Within r2SCAN, CaAgSi₂ [Pnma, No. 62] is found to have a unit cell volume of 320.3 Å³ and a number of formula units Z of 4.
CaBiN [Pmmn, No. 59] was studied in PBEsol, where its conventional cell volume equals 126.7 Å³, its number of atoms in the cell equals 6 and its volume per atom equals 21.12 Å³.
Within r2SCAN, spinel MgCr₂S₄ is found to have a conventional cell volume (Z = 8) of 1054 Å³.
Within r2SCAN, HfZr₃CN₃ [Pm3̄m, No. 221] is found to have a cell volume (Z = 1) of 97.29 Å³.
MgScIrPt [F4̄3m, No. 216] was studied in mBEEF, where its conventional cell volume equals 252.9 Å³ and its number of atoms in the cell equals 16.
Within r2SCAN, chalcopyrite CdSnAs₂ is found to have a unit-cell volume (Z = 4) of 454.4 Å³.
LaIrSiN [P4/nmm, No. 129] was studied in HSEsol, where its unit cell volume equals 128.8 Å³ and its number of atoms in the cell equals 8.
VO₂(OH) [P2₁2₁2₁, No. 19] was studied in r2SCAN+rVV10, where its unit cell volume (Z = 4) equals 213.8 Å³ and its volume per atom equals 10.69 Å³.
Within SOGGA, Rh₅Zn [P4/mmm, No. 123] is found to have a conventional cell volume (Z = 1) of 79.82 Å³ and a volume per atom of 13.30 Å³.
Within MACE-MPA-0+D3(BJ) (machine-learned potential), Be₄Te₃S [Pm, No. 6] is found to have a unit-cell volume of 169.9 Å³, a number of formula units Z of 1 and a volume per atom of 21.24 Å³.
zinc-blende TaN was studied in PBEsol, where its unit cell volume equals 105.0 Å³, its number of atoms in the cell equals 8 and its volume per atom equals 13.13 Å³.
TiNbN₂ [P4/mmm, No. 123] was studied in PET-OMAD-S (machine-learned potential), where its volume of the conventional unit cell (Z = 1) equals 39.88 Å³.
Pd₅Ge₂ [R3̄m, No. 166] was studied in MACE-MPA-0 (machine-learned potential), where its volume of the conventional unit cell (hexagonal axes) equals 332.3 Å³ and its number of atoms in the cell equals 21.
Pd₂Pt₂GeSi₃ [Pm, No. 6] was studied in PET-OMat-S (machine-learned potential), where its volume of the conventional unit cell equals 124.8 Å³ and its number of atoms in the cell equals 8.
SrMg2As2 [P-3m1] was studied in LDA, where its volume of the conventional unit cell equals 120.5 Å³, its number of formula units Z equals 1 and its volume per atom equals 24.10 Å³.
Zr2Pd2InAs [I-42d] was studied in mBEEF, where its unit cell volume (24 atoms) equals 480.5 Å³.
Within r2SCAN+rVV10, C₅H₇Cl₂N₅O [Pnma, No. 62] is found to have a cell volume of 851.2 Å³ and a number of atoms in the cell of 80.
Sc3O4 [Fd-3m] was studied in PBEsol, where its cell volume V (56 atoms) equals 682.6 Å³.
Within r2SCAN, SrMnF₆ [R3̄m, No. 166] is found to have a cell volume V (hexagonal axes, Z = 3) of 296.6 Å³ and a volume per atom of 12.36 Å³.
InCr₂Te₄ [Fd3̄m, No. 227] was studied in r2SCAN+rVV10, where its unit cell volume equals 1617 Å³ and its number of atoms in the cell equals 56.
Within r2SCAN, Cr₆Pt [I4/mmm, No. 139] is found to have a cell volume V of 190.1 Å³ and a number of formula units Z of 2.
Within PBEsol, fcc Co is found to have a unit cell volume (4 atoms) of 41.67 Å³.
Within r2SCAN, AgCuCl₂ [R3̄m, No. 166] is found to have a cell volume (hexagonal axes) of 298.8 Å³ and a number of atoms in the cell of 12.
Ti₂CH [R3̄m, No. 166] was studied in r2SCAN, where its unit-cell volume (hexagonal axes) equals 119.2 Å³ and its number of formula units Z equals 3.
YCo₆As₄ [P6̄m2, No. 187] was studied in r2SCAN, where its cell volume V (Z = 1) equals 146.7 Å³.
Ca₂ScBiO₆ [P2₁/c, No. 14] was studied in PBEsol, where its cell volume (20 atoms) equals 255.0 Å³.
CoAs₂ [Pnnm, No. 58] was studied in PET-OMAD-S (machine-learned potential), where its cell volume V equals 90.57 Å³ and its number of formula units Z equals 2.
Within r2SCAN, InHf₅N₄ [C2/m, No. 12] is found to have a unit-cell volume (Z = 2) of 282.2 Å³.
Within PBEsol, Mo₄GaGeC₂ [P6̄m2, No. 187] is found to have a unit-cell volume of 104.6 Å³ and a number of formula units Z of 1.
Ba₂PtAg₃Sn₄ [P4̄m2, No. 115] was studied in r2SCAN, where its unit cell volume equals 262.5 Å³, its number of atoms in the cell equals 10 and its volume per atom equals 26.25 Å³.
Within r2SCAN, Cs₂PbCl₅Br [I4mm, No. 107] is found to have a volume of the unit cell (18 atoms) of 603.2 Å³ and a volume per atom of 33.51 Å³.
Within r2SCAN+rVV10, ZrTe₂ [P6₃/mmc, No. 194] is found to have a unit cell volume (Z = 2) of 189.2 Å³.